DFT results

AuCdGaTe3 (P1) was studied in BLYP, where its volume equals 36.0 Å³ per atom.